Calculated properties

Nb2Ti4C3P3 (space group C2/c)
functional: r2SCAN meta-GGA
ħω_p: 2.95 eV
vF,rms: 3.74 ×10⁵ m/s
λ × ρ0: 21.7 ×10⁻¹⁶ Ω m²
minimum plasma frequency: 2.24 eV
ωp,max: 3.27 eV
ρ0λ along the best axis: 17.6 ×10⁻¹⁶ Ω m²

CrIr3 (space group Pm-3m)
functional: r2SCAN meta-GGA
ħω_p: 7.48 eV
vF,rms: 6.55 ×10⁵ m/s
λ × ρ0: 6.19 ×10⁻¹⁶ Ω m²
degree of spin polarization of the current: 45 %